r2SCAN+rVV10 predicts that tetragonal Rb2CdSnTe4 (space group I-42m) has a unit cell volume of 573.8 Å³ and a number of atoms in the cell of 16. PBEsol predicts that hexagonal MgIrB (space group P6222) has a conventional cell volume of 225.4 Å³ and a number of formula units Z of 6.